Computed values

Crystal, Symmetry, Case, Functional, Remark, ε_s
AgBiI4, Imma, -, r2SCAN+rVV10, -, 16.9
KNaBe2F6, C2/c, -, r2SCAN+rVV10, -, 6.4
K2(ClF4)(HF2), P2_1/c, -, HSE06, -, 6.8
YGaN2, P3m1, +2.4% isotropic strain within the (0001) plane, PBEsol, doubtful, 15.9